Computed values

- lithium barium fluoride (LiBaF3) [Pm-3m, No. 221], under 2 GPa: GW (G0W0 from PBE) theoretical E_gap 9.94 eV [lab value: LiBaF3 (Pm-3m) at ambient pressure: band gap 9.8 eV]
- sodium hydride (NaH) [Fm-3m, No. 225], +1% biaxial strain parallel to (001): DFT (LDA) theoretical E_gap 3.18 eV
- Tl2PoSe4 [Pmc21, No. 26]: DFT-HSE06 theoretical E_gap 1.12 eV
- strontium thorium niobium oxide SrThNb2O8 [C2, No. 5]: DFT-HSE06 theoretical E_gap 5.36 eV
- Ti3AlC [Pm-3m]: r2SCAN+rVV10 theoretical E_gap 0.00 eV
- cesium mercury selenide CsHg2Se3 [C2, No. 5]: r2SCAN+rVV10 theoretical E_gap 0.90 eV
- calcium palladium oxide Ca2PdO3 [Immm, No. 71], at the lattice parameters of Sr2PdO3: LAK theoretical E_gap 0.45 eV
- ZrNSe [P-3m1, No. 164]: DFT-HSE06 theoretical E_gap 0.00 eV
- Mg2AgAuSb2 [P-4m2]: optB88-vdW theoretical E_gap 0.00 eV
- PbBiO2F [P4/nmm, No. 129]: DFT-HSE06 theoretical E_gap 2.32 eV
- SrAl2 intermetallic [Fd-3m, No. 227], at the lattice parameters of LaAl2: vdW-DF2 theoretical E_gap 0.00 eV
- TiO2 [Fm-3m], on the lattice of ZrO2: AM05 theoretical E_gap 0.93 eV [lab value: unstrained TiO2 (anatase, I41/amd): band gap 3.2 eV (bulk value)]